According to r2SCANh, Mg<sub>16</sub>Ga<sub>8</sub>AsP<sub>7</sub>N<sub>32</sub> in Cm has a unit cell volume of 1407 Å³ and a number of formula units Z of 2. According to SevenNet-l3i5 (machine-learned potential), titanium tin sulfide (TiSnS<sub>4</sub>) in Imma has a unit cell volume of 542.2 Å³ and a number of formula units Z of 4. At the GGA-PBEsol level, ZnCd<sub>5</sub>Se<sub>3</sub>S<sub>3</sub> in Pm shows a unit cell volume of 305.4 Å³, a number of atoms in the cell of 12 and a volume per atom of 25.45 Å³. At the PBE+D3(BJ) level, In<sub>4</sub>TeSe<sub>2</sub>S in Pm shows a unit cell volume (8 atoms) of 242.3 Å³ and a volume per atom of 30.29 Å³.